DFT results

Q: What does EAM (force field) give for Ti4WCo3 (space group P4/mmm)?
A: The conventional cell volume is 119.4 Å³ and the number of atoms in the cell is 8.